First-principles data

We ran r²SCAN+rVV10 on Rb4Au2BiP [Amm2, no. 38] and found that its unit-cell volume is 552.8 Å³, its number of atoms in the cell is 16 and its volume per atom is 34.55 Å³.
We ran r²SCAN+U on NbMoO4 [Cmmm, no. 65] and found that its unit cell volume (Z = 2) is 143.6 Å³.
We ran HSE06 on Mo2CrB6P12 [P-62m, no. 189] and found that its unit cell volume is 275.1 Å³ and its number of formula units Z is 1.
We ran PBEsol+D3(BJ) on monoclinic BaCO3 [P21/m] and found that its unit cell volume is 148.6 Å³, its number of formula units Z is 2 and its volume per atom is 14.86 Å³.
We ran PET-OMat-S (machine-learned potential) on WSi2 [P6/mmm, no. 191] and found that its volume of the conventional unit cell is 42.28 Å³, its number of atoms in the cell is 3 and its volume per atom is 14.09 Å³.
When CdBe4S5 [R3m] is calculated with BLYP, the unit cell volume (hexagonal axes) is 508.3 Å³, the number of formula units Z is 3 and the volume per atom is 16.94 Å³.
When W2IrN [P-6m2] is calculated with r2SCAN, the unit cell volume is 50.24 Å³ and the number of formula units Z is 1.
We ran PBE+D3(BJ) on VMo3S8 [P-6m2] (remark: doubtful) and found that its unit cell volume is 204.2 Å³ and its number of atoms in the cell is 12.
When In3AlN2As2 [Cm] is calculated with PBEsol, the unit cell volume is 310.8 Å³ and the number of atoms in the cell is 16.
We ran r²SCAN+rVV10 on La2Tc2Br [P63/mmc, no. 194] and found that its volume of the unit cell is 262.3 Å³ and its number of formula units Z is 2.
We ran r²SCAN+D3(BJ) on La2SnN [R-3m, no. 166] and found that its cell volume (hexagonal axes) is 299.4 Å³, its number of atoms in the cell is 12 and its volume per atom is 24.95 Å³.
We ran r2SCAN on MnIr2 [Pnma, no. 62] and found that its unit-cell volume (Z = 4) is 166.2 Å³.
We ran PBEsol on MnFePt6 [P4/mmm, no. 123] and found that its conventional cell volume (Z = 1) is 115.6 Å³.
We ran AM05 on Re5In [Cmmm, no. 65] and found that its volume of the conventional unit cell (12 atoms) is 182.7 Å³.
We ran r²SCAN+rVV10 on TlAg2TaS4 [Ama2, no. 40] and found that its unit cell volume is 852.2 Å³ and its number of atoms in the cell is 32.
When Fe2CoNi [Cmcm] is calculated with PET-OMat-S (machine-learned potential), the unit cell volume is 183.0 Å³ and the number of atoms in the cell is 16.